Calculated properties

Ba2Rh2Zn (Immm) by r2SCAN → conventional cell volume (Z = 2) 246.4 Å³
tetragonal tantalum niobium sulfide (TaNbS) (P4mm, #99) by rVV10 → conventional cell volume (Z = 2) 107.4 Å³
monoclinic As2BrCClSr2 (Cm, #8) by LDA → conventional cell volume (14 atoms) 382.7 Å³
In2Ga4AsP3Sb2 (C2) by HSE06 → conventional cell volume (24 atoms) 605.1 Å³
Pb2ZrO4 (I4/mmm) by vdW-DF → conventional cell volume (Z = 2) 232.8 Å³
rhombohedral Ba3O6Se (R-3, #148) by HSE06 → conventional cell volume (hexagonal axes, 30 atoms) 470.7 Å³
hexagonal CW by r2SCAN-L → conventional cell volume 21.06 Å³, number of atoms in the cell 2
tetragonal Ag2Ba4CCo2N (I4/mmm, #139) by r2SCAN → conventional cell volume (20 atoms) 485.5 Å³